Ru₄Pd₄Ni (I4/mmm, no. 139), +3% uniaxial strain along [001], other dimensions held by r²SCAN -> power reflection coefficient at 589 nm 76.26 %, n(589 nm) 2.666, k at 589 nm 5.610, n(193 nm) 0.714, k at 193 nm 2.063
Ba₃ZnO₄ (Amm2, no. 38) by mBJ -> power reflection coefficient at 589 nm 8.143 %, n(589 nm) 1.799, k at 589 nm 0.000, n(193 nm) 2.280, k at 193 nm 0.606
SrP₃ (C2/m, no. 12), at 1 GPa by PBEsol -> power reflection coefficient at 589 nm 40.36 %, n(589 nm) 4.159, k at 589 nm 1.130, n(193 nm) 1.724, k at 193 nm 2.490
Sr₂LuInTe₄ (P2/m, no. 10) by LDA -> power reflection coefficient at 589 nm 36.40 %, n(589 nm) 3.899, k at 589 nm 0.723, n(193 nm) 0.970, k at 193 nm 1.839
Zr₂AuIn₃ (R3̄m, no. 166) by WC -> power reflection coefficient at 589 nm 48.06 %, k at 589 nm 2.595, n(193 nm) 1.056, k at 193 nm 2.418
Ti2VMoS8 (Pmm2) by rMS-RPBEl -> power reflection coefficient at 589 nm 35.54 %, n(589 nm) 3.635, n(193 nm) 1.403, k at 193 nm 2.004
Rb3IrH6 (Fm-3m), at 3 GPa by HSE06+BSE -> power reflection coefficient at 589 nm 10.98 %, n(589 nm) 1.991
TaAs2 (C2/m) by r²SCAN -> power reflection coefficient at 589 nm 47.08 %, n(589 nm) 4.681, k at 589 nm 1.763, n(193 nm) 1.794, k at 193 nm 2.833
MoRh₄Cu (I422, no. 97) by LDA -> power reflection coefficient at 589 nm 60.91 %, n(589 nm) 3.703, k at 589 nm 3.972, n(193 nm) 0.820, k at 193 nm 2.152
Mo3Ga2 (P4/mbm) by SOGGA11 -> power reflection coefficient at 589 nm 51.63 %, n(589 nm) 4.217, k at 589 nm 2.767, n(193 nm) 1.719, k at 193 nm 1.549
HfZrMoSe₆ (R3, no. 146) by r2SCAN+D3(BJ) -> power reflection coefficient at 589 nm 41.40 %, n(193 nm) 1.766, k at 193 nm 1.948
CaInSn4 (Immm), on the lattice of SrInSn4 by PBEsol -> power reflection coefficient at 589 nm 75.55 %, n(589 nm) 2.157, k at 589 nm 5.032, n(193 nm) 0.378, k at 193 nm 1.991
Pb₂H₂O₂ClBr (P3m1, no. 156) by HSE06+BSE -> power reflection coefficient at 589 nm 17.26 %, n(589 nm) 2.421
TiWPt2Si2 (P21/m) by MS0 -> power reflection coefficient at 589 nm 49.43 %, n(589 nm) 3.694, k at 589 nm 2.681, n(193 nm) 2.096, k at 193 nm 2.295
Hf₂IrRhPd₂Ga₂ (P4̄m2, no. 115) by r2SCAN-L -> power reflection coefficient at 589 nm 39.11 %, n(589 nm) 3.121, k at 589 nm 1.876, n(193 nm) 1.610, k at 193 nm 2.385
HfRhIn₅ (P4/mmm, no. 123), at 0.5 GPa by r²SCAN -> power reflection coefficient at 589 nm 53.70 %, n(589 nm) 3.312, k at 589 nm 3.166, n(193 nm) 0.993, k at 193 nm 2.452
TaAg (Pm3̄m, no. 221), on the lattice of TaRu by SCAN -> power reflection coefficient at 589 nm 57.79 %, n(589 nm) 2.505, k at 589 nm 3.384, n(193 nm) 2.636, k at 193 nm 2.084
GeAs₂ (Pa3̄, no. 205) by r²SCAN -> power reflection coefficient at 589 nm 55.78 %, n(589 nm) 3.570, k at 589 nm 3.377, n(193 nm) 1.076, k at 193 nm 2.824
ordered Ag₂Te₀.₅Se₂.₅ (I4/m, no. 87) by BEEF-vdW -> power reflection coefficient at 589 nm 55.44 %, n(589 nm) 2.903, k at 589 nm 3.290, n(193 nm) 1.118, k at 193 nm 1.232
YAgCuPb (F4̄3m, no. 216) by PBEsol -> power reflection coefficient at 589 nm 62.81 %, n(589 nm) 2.789, k at 589 nm 3.955, n(193 nm) 0.950, k at 193 nm 1.911
Pt2Ge2SSe3 (I4/mmm), at 4 GPa by r²SCAN -> power reflection coefficient at 589 nm 66.45 %, n(589 nm) 2.659, k at 589 nm 4.280, n(193 nm) 0.935, k at 193 nm 1.848
PdCu (R3̄m, no. 166), at 6 GPa by PBEsol -> power reflection coefficient at 589 nm 66.78 %, n(589 nm) 2.106, k at 589 nm 3.964, n(193 nm) 1.168, k at 193 nm 1.673
TaNbRh6 (P4/mmm), -1.5% biaxial strain in the (001) plane by r²SCAN -> power reflection coefficient at 589 nm 63.45 %, n(589 nm) 5.069, k at 589 nm 4.317, n(193 nm) 0.880, k at 193 nm 2.442
ordered In₀.₅Ga₀.₅BAs₂ (Cm, no. 8), at 10 GPa by PBEsol -> power reflection coefficient at 589 nm 38.63 %, n(589 nm) 4.236, k at 589 nm 0.439, n(193 nm) 1.488, k at 193 nm 2.989